First-principles data

compound  symmetry  system  functional  remark  magnetic moment [μB per atom]
CrZr6As2  P-62m, hexagonal  -  r2SCAN  -  0.3
ZnMn4SiC2  P-6m2, hexagonal  -  r2SCAN  -  0.0
In3YO6  P31m, trigonal  -  r2SCAN  -  0.0
TiCrO4  P21/c, monoclinic  -  r²SCAN+U  -  0.3
iron tetrapolyvanadate (Fe2V4O13)  P21/c, monoclinic  -  r²SCAN+U  -  0.0
Ta3Nb2B6  Cmmm  -  r2SCAN  -  0.0
CrSeBr  Pmmn  -  r²SCAN+rVV10  the magnetic order is undecided  1.0
AlZnBiSe4  P4/nnc, tetragonal  -  r²SCAN+rVV10  -  0.0
GaIn2La6  P-62m, hexagonal  -  r2SCAN  -  0.3
Mg3Ba2Si4  C2/m, monoclinic  -  r2SCAN  -  0.0
Pt4Fe  I4/m, tetragonal  -  r2SCAN  -  1.0
GdLa2SbO7  Imma, orthorhombic  -  r2SCAN  -  0.0
NiPt2Cu  R-3m  -  r2SCAN  -  0.3
SnTl3Ba2  Cm, monoclinic  -  r2SCAN  -  0.0
Cr2OSBr2  Pmmn, orthorhombic  at p = 0.5 GPa  rVV10  -  1.0
Zn2Ti3Ge  P4/mmm, tetragonal  -  SOGGA  -  0.0
Tl2ReO5  P3  -  r2SCAN  -  0.0
Ni2EuSi2N  I4/mmm, tetragonal  -  r2SCAN  -  0.0
Mn3Nb2Ge  R-3m, rhombohedral  -  r²SCAN+rVV10  -  0.8
Pd4MnTe  C2/m, monoclinic  -  r2SCAN  -  0.0
Ga5InN6  Pmc21, orthorhombic  -  r2SCAN  -  0.0
WVTi2  F-43m, cubic  -  r2SCAN  -  0.6
Ca2TeF2  P-3m1, trigonal  -  r2SCAN  -  0.0
CoNb2Si2  C2/m, monoclinic  -  r2SCAN  -  0.0